{"compound": "NbTeSe", "space_group": "R3m", "method": "r²SCAN+D4", "barrier height for layer gliding [meV/Å^2]": 2.05, "interlayer slip barrier (harder-to-shear interface if there are two) [meV/Å^2]": 2.05}
{"compound": "FeVTe3", "space_group": "P21/m", "method": "r²SCAN+rVV10", "barrier height for layer gliding [meV/Å^2]": 4.64}
{"compound": "rhombohedral Bi2InSe4", "space_group": "R-3m", "method": "r²SCAN+rVV10", "barrier height for layer gliding [meV/Å^2]": 2.55, "interlayer slip barrier (harder-to-shear interface if there are two) [meV/Å^2]": 2.55}
{"compound": "monoclinic AlV2Se4", "space_group": "P21/m", "method": "r²SCAN+rVV10", "barrier height for layer gliding [meV/Å^2]": 1.27, "interlayer slip barrier (harder-to-shear interface if there are two) [meV/Å^2]": 1.27}